Formula & Space group & Theory & Result \\
\hline
Cd4H5F3 & P-43m & PET-MAD-S 1.6 (machine-learned potential) & volume of the unit cell (Z = 1) 142.6 Å³ \\
yttrium scandium arsenide YScAs & P4/nmm, tetragonal & PET-MAD-S 1.6 (machine-learned potential) & volume of the unit cell (6 atoms) 134.2 Å³ \\
TaRhNi$_2$ intermetallic & I$\bar{4}$m2, tetragonal & DFT (PBEsol) & volume of the unit cell (8 atoms) 102.5 Å³ \\
ScLiAs$_2$O$_7$ & C2, monoclinic & DFT (r2SCAN) & volume of the unit cell (Z = 2) 274.1 Å³ \\